We ran LDA on W3CAs (Cmcm) and found that its density of states within about 0.2 eV of the Fermi level is 0.645 states/eV per atom.
We ran PBEsol on Ga6P3SbAs2 (Cm, #8) and found that its lowest optical phonon at the zone centre (negative if imaginary) is 44.31 cm⁻¹.
When Nb3Co2Cu2 (I4/mmm) (at 3 GPa) is calculated with r2SCAN, the spin polarisation near the Fermi level is 30.07 %.
When Zn2Ta2O7 (C2/m, #12) is calculated with HSE06, the computed least direct gap is 5.26 eV.